compound	space group	functional	result
C8H16CuIN2	No. 20	r2SCAN+rVV10	hole mass along the a-axis 1.7 m₀; c-axis hole mass mh,c 3.1 m₀
Sc6C2AsSe3	No. 12	r2SCAN meta-GGA	product of resistivity and electron mean free path along the least favourable axis 47.2 ×10⁻¹⁶ Ω m²